Compound; Symmetry; Functional; Theoretical energy band gap [eV]
Nb₂O₃; C2/c, monoclinic; HSE06; 0.00
GaIrTiMg; F4̄3m, cubic; B3LYP; 1.98
SnGeS₄; P4̄2c, tetragonal; LDA; 0.95
LaTl₅Br₈; I4̄, tetragonal; r²SCAN+rVV10; 3.21